Q: What does DFT (r2SCAN) give for LaZn₃N₃ (P6₃/mmc, #194)?
A: The clamped-ion permittivity ε∞ computed with the r2SCAN functional is 7.91.

Q: What does DFT (r2SCAN) give for YZnAsO (P4/nmm, #129)?
A: The clamped-ion permittivity ε∞ computed with the r2SCAN functional is 8.85.

Task: estimate the DFT (r2SCAN) result for Bi₁₂SnO₂₀ (I23, #197).
Answer: clamped-ion permittivity ε∞ computed with the r2SCAN functional 5.72

Q: What does DFT (r2SCAN) give for gamma-Y₂Si₂O₇ (P2₁/c, #14)?
A: The clamped-ion permittivity ε∞ computed with the r2SCAN functional is 3.09.

Task: estimate the DFT (r2SCAN) result for Be2Si2As3P (C2).
Answer: clamped-ion permittivity ε∞ computed with the r2SCAN functional 9.41